Simulation summary

Calculations on LaCu3O4 (Pm-3n) with r²SCAN yield a unit cell volume (Z = 2) of 189.8 Å³ and a volume per atom of 11.86 Å³.